Compound & Space group & Theory & Energy above hull [meV/atom] & Cohesive energy [eV/atom] & States at Fermi level [per eV per atom] & Unenhanced Sommerfeld coefficient [mJ/(mol K²)] & Density [g/cm³] & Formation energy with spin-orbit coupling [eV/atom] \\
\hline
HfTaNb4 & C2/m & DFT (r2SCAN) & 42 & 6.64 & 1.58 & 22.38 & 10.86 & 0.035 \\